Calculated properties

Crystal  Space group  System  Functional  CV(298 K) from r2SCAN harmonic phonons [J/(mol K)]
monoclinic intermetallic Y₂Ir₂Sn  C2/c, #15  -  r²SCAN+rVV10, harmonic, at constant volume  121.0
hexagonal intermetallic LaGa₂  P6/mmm, #191  -  r²SCAN, harmonic, at constant volume  72.0
Na3HgF7  P1  -  r²SCAN, harmonic, at constant volume  246
monoclinic La₆Ce₃N₁₀ (lanthanum cerium nitride)  C2/m, #12  -  r²SCAN, harmonic, at constant volume  422
tetragonal CuAuAl₂Te₄ (copper gold aluminum telluride)  I4̄2m, #121  element: Cu  r²SCAN+rVV10, harmonic, at constant volume  188.0
perovskite NaSbO3  Pnma  -  r²SCAN, harmonic, at constant volume  96.0
W2Si3As3S4  P-6  -  r²SCAN+D4, harmonic, at constant volume  254
orthorhombic TaV₂C (tantalum vanadium carbide)  Cmcm, #63  -  r²SCAN, harmonic, at constant volume  81.2
monoclinic CsLaTe₂ (cesium lanthanum telluride)  C2/m, #12  -  r²SCAN+rVV10, harmonic, at constant volume  98.4
NaBa2Y3Ag3Te9  Cmcm  -  r²SCAN, harmonic, at constant volume  441
Ga3VO7  R3m  -  r²SCAN, harmonic, at constant volume  200
orthorhombic YNiSi₂ (yttrium nickel silicide)  Cmcm, #63  -  r²SCAN, harmonic, at constant volume  88.4
MoGeSi  Pnma  -  r²SCAN, harmonic, at constant volume  66.6
tetragonal Mg₄Be₁₆Se₁₇S₃  P4̄m2, #115  element: Mg  r²SCAN+rVV10, harmonic, at constant volume  808
hexagonal Ti₃AlB₄ (titanium aluminum boride)  P6̄m2, #187  -  r²SCAN+rVV10, harmonic, at constant volume  130.4
TiVB4  P6/mmm  -  r²SCAN, harmonic, at constant volume  87.6
tetragonal Ti₂GeO₆  I4₁/amd, #141  -  r²SCAN, harmonic, at constant volume  161.1
hexagonal intermetallic YMgIn  P6̄2m, #189  -  r²SCAN, harmonic, at constant volume  71.4
NaBeN  Cmce  -  r²SCAN, harmonic, at constant volume  50.1
rhombohedral Pt₂Ti₉N₈ (platinum titanium nitride)  R3̄m, #166  -  r²SCAN, harmonic, at constant volume  361
tetragonal Li₅Sr₂Mg₂O₂F₉  P4mm, #99  -  r²SCAN, harmonic, at constant volume  410
tetragonal intermetallic Hf₂Au  I4/mmm, #139  -  r²SCAN, harmonic, at constant volume  73.2
cubic intermetallic TiIr₂Zn  Fm3̄m, #225  element: Zn  r²SCAN, harmonic, at constant volume  92.8
orthorhombic SiTe  Cmc2₁, #36  -  r²SCAN+D4, harmonic, at constant volume  44.4
Hg2Ge2AsP3  C2  -  r²SCAN, harmonic, at constant volume  181.6
tetragonal Sr₂TaO₄ (strontium tantalum oxide)  I4/mmm, #139  -  r²SCAN+rVV10, harmonic, at constant volume  146.3
Cu3TaTe4  P-43m  -  r²SCAN+rVV10, harmonic, at constant volume  192.0
trigonal La₂PoI₂  P3̄m1, #164  -  r²SCAN+rVV10, harmonic, at constant volume  122.5
RbV4O10  C2/m  -  r²SCAN, harmonic, at constant volume  280
GaZr2NbO8  I-42m  -  r²SCAN, harmonic, at constant volume  222
tetragonal intermetallic MnPd₈  I4/mmm, #139  -  r²SCAN, harmonic, at constant volume  214.2
tetragonal Cu₂InBS₄  I4̄2m, #121  -  r²SCAN, harmonic, at constant volume  169.6